{"formula": "Th2SnGeTe2", "sg": "P4/nmm", "xc": "r²SCAN", "magnetic moment [μB per formula unit]": 0.00}
{"formula": "tetragonal K2NaLaSb2", "sg": "P-4m2, #115", "xc": "r²SCAN", "total spin moment [μB per formula unit]": 0.00}